DFT results

1. Nb₅Ge₂Sb (No. 140): DFT (r2SCAN) volume of the unit cell (32 atoms) 563.2 Å³
2. Cu₂HgO₂ (No. 96): DFT (r2SCAN) volume of the unit cell 274.2 Å³, number of formula units Z 4
3. Rb₃LiMg₂Cl₈ (No. 164): r2SCAN+rVV10 volume of the unit cell 391.7 Å³, number of formula units Z 1
4. Rb2Ag2ZrSe4 (C222): PET-MAD-S 1.6 (machine-learned potential) volume of the unit cell (18 atoms) 545.7 Å³